Computed values

At the PBEsol level, the (10-10) surface of Pb3Sn3S2Se4 [P-3m1] (3.6 Å film) shows a surface electron affinity χ of 3.94 eV. At the r2SCAN+U level, SrMn2O6 [P-31m] shows a reflectance trough wavelength of 690 nm and a dip reflectance of 10 %. At the PBEsol+DMFT at 600 K level, Ti3N2 [R-3c] shows a relative DMFT spectral weight of the magnetic ions at the poorer gap edge (taken as 0 for no gap or a gap set by a wide band) of 0.00 %. At the LDA level, FePtNiCu [I-4m2] shows a magnetic moment per atom of 0.95 μB/atom. According to r²SCAN, erbium(III) selenite [P-1] (at 600 K) has an a-axis κph within one 100 nm crystallite of 1.2 W m-1 K-1, a grain-interior phonon thermal conductivity parallel to b at 100 nm grain size of 0.95 W m-1 K-1 and a phonon thermal conductivity in the c direction inside one 100 nm grain of 0.96 W m-1 K-1. According to r²SCAN, Y2Rh5SiB2 [P4/mbm] has a Drude plasma energy ħΩ_p of 3.23 eV, an rms band velocity at the Fermi level of 5.49 ×10⁵ m/s, a ρ0λ product of 26.7 ×10⁻¹⁶ Ω m², a minimum plasma frequency of 1.38 eV, a maximum plasma energy ħω_p of 5.24 eV and a ρ0λ along the best axis of 10.4 ×10⁻¹⁶ Ω m². At the HSE06 level, Sc on Hf's site next to Ti on Hf's site in HfO2 [Pca21] (remark: the host may rearrange around Sc_Hf–Ti_Hf(+2); shallow levels aren't counted) shows a highest thermodynamically stable charge state of 2 e. At the HSE06 level, MgRhF5 [C2/c] shows a theoretical band-gap energy of 3.62 eV.